Q: What does r²SCAN+D3(BJ)-ATM give for Cd3Hg3Se2Te4 (C222)?
A: The excess enthalpy over a mechanical mixture of I-4m2 Hg3SeTe2 and I-4m2 Cd3SeTe2 is 4.485 meV atom⁻¹.